V3Cr3Sn2 [R32, no. 155], 119Sn Mössbauer resonance
functional: r2SCAN
Sn Mössbauer isomer shift with respect to CaSnO3 or SnO2: 1.45 mm/s
Mössbauer quadrupole splitting of tin: -0.31 mm/s
Vzz at the Sn nucleus: 3.73 ×10²¹ V/m²
EFG asymmetry parameter η at the Sn site: 0.17

BaCaMgSn2 [I-4m2, no. 119], 119Sn Mössbauer resonance
functional: r2SCAN
Sn Mössbauer isomer shift with respect to CaSnO3 or SnO2: 1.92 mm/s
Mössbauer quadrupole splitting of tin: 1.97 mm/s
Vzz at the Sn nucleus: -22.3 ×10²¹ V/m²
EFG asymmetry parameter η at the Sn site: 0.65

Ba3Ag3Sn [C2/m, no. 12], 119Sn Mössbauer resonance
functional: r2SCAN
Sn Mössbauer isomer shift with respect to CaSnO3 or SnO2: 1.95 mm/s
Mössbauer quadrupole splitting of tin: -0.81 mm/s
Vzz at the Sn nucleus: 8.81 ×10²¹ V/m²
EFG asymmetry parameter η at the Sn site: 0.80

Y8Sn3Te4Se [R-3m, no. 166], 119Sn Mössbauer resonance
functional: r²SCAN+rVV10
Sn Mössbauer isomer shift with respect to CaSnO3 or SnO2: 1.86 mm/s
Mössbauer quadrupole splitting of tin: -0.09 mm/s
Vzz at the Sn nucleus: 0.96 ×10²¹ V/m²
EFG asymmetry parameter η at the Sn site: 0.69

CrHfSnO6 [P-31c, no. 163], 119Sn Mössbauer resonance
functional: r2SCAN
Sn Mössbauer isomer shift with respect to CaSnO3 or SnO2: 0.06 mm/s
Mössbauer quadrupole splitting of tin: 0.00 mm/s
Vzz at the Sn nucleus: 0.048 ×10²¹ V/m²
EFG asymmetry parameter η at the Sn site: 0.00

Pt6SnTe2 [I4mm], 119Sn Mössbauer spectrum
functional: r2SCAN
Sn Mössbauer isomer shift with respect to CaSnO3 or SnO2: 1.26 mm/s
Mössbauer quadrupole splitting of tin: 0.11 mm/s
Vzz at the Sn nucleus: -1.31 ×10²¹ V/m²
EFG asymmetry parameter η at the Sn site: 0.00

CrSnRuO6 [P42nm], 119Sn Mössbauer spectrum
functional: r2SCAN
Sn Mössbauer isomer shift with respect to CaSnO3 or SnO2: 0.18 mm/s
Mössbauer quadrupole splitting of tin: -0.41 mm/s
Vzz at the Sn nucleus: 4.38 ×10²¹ V/m²
EFG asymmetry parameter η at the Sn site: 0.92

Sc6SnAs3P2 [C2/m, no. 12], 119Sn Mössbauer resonance
functional: r2SCAN
Sn Mössbauer isomer shift with respect to CaSnO3 or SnO2: 2.14 mm/s
Mössbauer quadrupole splitting of tin: 1.34 mm/s
Vzz at the Sn nucleus: -14.3 ×10²¹ V/m²
EFG asymmetry parameter η at the Sn site: 0.91